monoclinic V2SrBaO7 (space group C2) by r2SCAN+D3(BJ) (remark: doubtful: the cell and its end members may not have kept one structure) => energy of mixing from Sr2V2O7 and Ba2V2O7 in the C2/m structure -1.192 meV/atom